Calculated properties

Calculations on orthorhombic EuBiW$_{2}$O$_{9}$ (space group Pnma) with B3LYP yield a conventional cell volume of 758.7 Å³, a number of atoms in the cell of 52 and a volume per atom of 14.59 Å³. With PET-OMAD-S (machine-learned potential), we obtain for γ-CuTi-type ZrAg a conventional cell volume (4 atoms) of 77.43 Å³. With PBEsol+U+SOC, we obtain for cubic spinel zinc silicate a conventional cell volume (56 atoms) of 542.1 Å³. With DFT (PBEsol), we obtain for rhombohedral ordered Ta$_{0.5}$Nb$_{0.5}$W$_{2.5}$Mo$_{0.5}$ (space group R3m) a cell volume (hexagonal axes, 24 atoms) of 384.9 Å³. With r2SCAN meta-GGA, we obtain for K2TaBiO6 (space group Fm-3m) a unit cell volume (Z = 4) of 539.8 Å³. With r2SCAN meta-GGA, we obtain for cubic CoRu$_{3}$Ga$_{4}$ (space group Im$\bar{3}$m) a unit cell volume of 211.0 Å³ and a number of atoms in the cell of 16. Calculations on orthorhombic Nb$_{2}$PtAl$_{3}$ (space group Cmmm) with PET-OMAD-S (machine-learned potential) yield a unit-cell volume (12 atoms) of 187.8 Å³ and a volume per atom of 15.65 Å³. With PBE+D4, we obtain for rock salt potassium chloride a volume of the conventional unit cell of 251.2 Å³, a number of atoms in the cell of 8 and a volume per atom of 31.40 Å³. Calculations on tetragonal Pb$_{2}$TiRuO$_{6}$ (space group I4/m) with DFT (PBEsol) yield a unit cell volume of 241.4 Å³ and a number of formula units Z of 2. With optB86b-vdW, we obtain for rhombohedral NiCuAl$_{2}$ (space group R3m) a unit-cell volume (hexagonal axes, 12 atoms) of 155.5 Å³. Calculations on tetragonal Hf$_{4}$Mn$_{2}$Ir$_{4}$NiPtAl$_{4}$ (space group I$\bar{4}$2m) with HSE06 hybrid DFT yield a unit cell volume (32 atoms) of 479.8 Å³. Calculations on orthorhombic tetraindium tritelluride (In$_{4}$Te$_{3}$) (space group Pnnm) with r²SCAN+rVV10 yield a cell volume V (28 atoms) of 898.5 Å³ and a volume per atom of 32.09 Å³. With MACE-MPA-0 (machine-learned potential), we obtain for monoclinic Hf$_{2}$SnO (space group Cc) a unit cell volume (Z = 4) of 286.9 Å³. Calculations on monoclinic Ba$_{2}$AcLaO$_{4}$I$_{2}$ (space group Cm) with MACE-MPA-0 (machine-learned potential) yield a cell volume of 1109 Å³ and a number of formula units Z of 4. With r²SCAN+rVV10, we obtain for monoclinic Cs$_{8}$S$_{11}$ (space group Pm) a unit cell volume (19 atoms) of 655.7 Å³. Calculations on monoclinic Ti$_{2}$Pd$_{4}$Cu$_{3}$ (space group C2/m) with r2SCAN meta-GGA yield a unit cell volume of 248.9 Å³ and a number of formula units Z of 2. Calculations on cubic ZrAuCuZn (space group F$\bar{4}$3m) with WC yield a cell volume (Z = 4) of 257.5 Å³. Calculations on cubic NaWO$_{3}$ with r2SCAN meta-GGA yield a unit cell volume (Z = 1) of 58.25 Å³. With r²SCAN+rVV10, we obtain for C10H18I2O4Sn (space group C2/c) a unit-cell volume of 1613 Å³ and a number of formula units Z of 4. Calculations on vigezzite (calcium metaniobate) with r2SCAN meta-GGA yield a unit-cell volume of 447.1 Å³ and a number of formula units Z of 4. With PW91, we obtain for tetragonal In$_{2}$BAlN$_{4}$ (space group I$\bar{4}$) a unit cell volume of 185.0 Å³, a number of atoms in the cell of 16 and a volume per atom of 11.56 Å³. Calculations on monoclinic AsSAt (space group P2$_{1}$/m) with r2SCAN meta-GGA yield a unit cell volume (Z = 2) of 196.0 Å³. With r2SCAN meta-GGA, we obtain for monoclinic Sr$_{2}$EuTeO$_{6}$ (space group P2$_{1}$/c) a volume of the conventional unit cell (20 atoms) of 297.0 Å³. With r2SCAN meta-GGA, we obtain for orthorhombic ZrTi$_{2}$VSi$_{8}$ (space group Pmm2) a conventional cell volume (12 atoms) of 174.0 Å³. Calculations on Ca<sub>2</sub>Mn<sub>2</sub>Rh<sub>2</sub>AsP<sub>3</sub> (space group C2, #5) with r²SCAN+rVV10 yield a unit cell volume of 314.8 Å³ and a number of atoms in the cell of 20. With r2SCAN meta-GGA, we obtain for LaNiAs (space group P213) a volume of the unit cell (12 atoms) of 252.1 Å³ and a volume per atom of 21.01 Å³. With PET-OMAD-S+D3(BJ) (machine-learned potential), we obtain for cubic K$_{2}$RbIrH$_{6}$ (space group Fm$\bar{3}$m) a unit cell volume (40 atoms) of 570.5 Å³. With SevenNet-0 (machine-learned potential), we obtain for orthorhombic Nb$_{4}$Cr$_{4}$CN$_{3}$ (space group Amm2) a unit cell volume (Z = 2) of 272.6 Å³. Calculations on tetragonal CdRu$_{2}$Al$_{3}$ (space group P4/mmm) with r²SCAN+rVV10 yield a volume of the unit cell of 88.64 Å³, a number of formula units Z of 1 and a volume per atom of 14.77 Å³. Calculations on rhombohedral CuInSi$_{2}$O$_{6}$ (space group R3) with r2SCAN meta-GGA yield a unit cell volume (hexagonal axes, 30 atoms) of 293.2 Å³. Calculations on K2MgSnTe4 (space group I-42m) with r2SCAN meta-GGA yield a unit cell volume (16 atoms) of 558.5 Å³. With vdW-DF-cx, we obtain for rock salt zinc oxide a cell volume V (8 atoms) of 78.59 Å³.